Formula; Space group; Theory; Remark; Piezoelectric stress coefficient (e14) [C/m²]; Piezoelectric stress coefficient (e25) [C/m²]; Piezoelectric stress coefficient (e36) [C/m²]
KVO(PO4); P212121; r²SCAN+U and HSE06; signs depend on the cell's orientation; -0.11; -0.09; -0.07